Simulation summary

HSE06+SOC predicts that conduction electrons in zinc tetraphosphide (ZnP<sub>4</sub>) (space group #92) has a Seebeck coefficient at 600 K (doping 1e+18 per cm³) of -708 μV/K, a Seebeck coefficient at 600 K (doping 1e+19 per cm³) of -510 μV/K, a Seebeck coefficient at 600 K (doping 1e+20 per cm³) of -315 μV/K and a Seebeck coefficient at 600 K (doping 1e+21 per cm³) of -140 μV/K. r2SCAN+SOC gives hole carriers in ZnCo<sub>2</sub>Se<sub>4</sub> (space group #227) (remark: The undoped crystal's own electrons and holes change the coefficient by 10 μV/K or more up to 10¹⁸ per cm³ at 300 K, up to 10²⁰ at 600 K and up to 10²⁰ at 900 K, and the second set's often at heavier doping and lower temperature too. Those values, of which some even have their sign reversed, hang on the gap, and on giving electrons and holes the same relaxation time. r2SCAN usually makes a gap too narrow. HSE06 gives these bands a gap of 0.91 eV) a Seebeck coefficient at 600 K (doping 1e+18 per cm³) of -142 μV/K, a Seebeck coefficient at 600 K (doping 1e+19 per cm³) of 22 μV/K, a Seebeck coefficient at 600 K (doping 1e+20 per cm³) of 267 μV/K and a Seebeck coefficient at 600 K (doping 1e+21 per cm³) of 106 μV/K. r2SCAN+SOC predicts that electrons in Hg5SeS4 (space group P3m1) (remark: The undoped crystal's own electrons and holes change the coefficient by 10 μV/K or more up to 10¹⁹ per cm³ at 300 K, up to 10¹⁹ at 600 K and up to 10¹⁹ at 900 K, and the second set's often at heavier doping and lower temperature too. Those values hang on the gap, and on giving electrons and holes the same relaxation time. r2SCAN can close a real gap) has a Seebeck coefficient at 600 K (doping 1e+18 per cm³) of -90 μV/K, a Seebeck coefficient at 600 K (doping 1e+19 per cm³) of -96 μV/K and a Seebeck coefficient at 600 K (doping 1e+20 per cm³) of -42 μV/K. HSE06+SOC predicts that conduction electrons in Li<sub>2</sub>CdSiS<sub>4</sub> (space group #31) has a Seebeck coefficient at 600 K (doping 1e+18 per cm³) of -440 μV/K, a Seebeck coefficient at 600 K (doping 1e+19 per cm³) of -247 μV/K and a Seebeck coefficient at 600 K (doping 1e+20 per cm³) of -94 μV/K. r2SCAN+SOC gives hole carriers in montebrasite (LiAl(PO<sub>4</sub>)(OH)) a Seebeck coefficient at 600 K (doping 1e+18 per cm³) of 796 μV/K, a Seebeck coefficient at 600 K (doping 1e+19 per cm³) of 598 μV/K, a Seebeck coefficient at 600 K (doping 1e+20 per cm³) of 400 μV/K and a Seebeck coefficient at 600 K (doping 1e+21 per cm³) of 202 μV/K. r2SCAN+SOC predicts that electrons in HfTiO4 (space group P2/c) has a Seebeck coefficient at 600 K (doping 1e+18 per cm³) of -801 μV/K, a Seebeck coefficient at 600 K (doping 1e+19 per cm³) of -602 μV/K, a Seebeck coefficient at 600 K (doping 1e+20 per cm³) of -405 μV/K and a Seebeck coefficient at 600 K (doping 1e+21 per cm³) of -212 μV/K. r2SCAN+SOC gives hole carriers in Sr<sub>2</sub>Pd<sub>3</sub>O<sub>8</sub> (space group #166) (remark: The undoped crystal's own electrons and holes change the coefficient by 10 μV/K or more up to 10¹⁸ per cm³ at 600 K and up to 10¹⁹ at 900 K, and the second set's often at heavier doping and lower temperature too. Those values, of which some even have their sign reversed, hang on the gap, and on giving electrons and holes the same relaxation time. r2SCAN usually makes a gap too narrow. HSE06 gives these bands a gap of 2.35 eV) a Seebeck coefficient at 600 K (doping 1e+18 per cm³) of 588 μV/K, a Seebeck coefficient at 600 K (doping 1e+19 per cm³) of 513 μV/K, a Seebeck coefficient at 600 K (doping 1e+20 per cm³) of 317 μV/K and a Seebeck coefficient at 600 K (doping 1e+21 per cm³) of 132 μV/K. HSE06+SOC predicts that conduction electrons in thallium tantalum selenide (Tl<sub>3</sub>TaSe<sub>4</sub>) (space group #217) has a Seebeck coefficient at 600 K (doping 1e+18 per cm³) of -642 μV/K, a Seebeck coefficient at 600 K (doping 1e+19 per cm³) of -444 μV/K, a Seebeck coefficient at 600 K (doping 1e+20 per cm³) of -258 μV/K and a Seebeck coefficient at 600 K (doping 1e+21 per cm³) of -121 μV/K.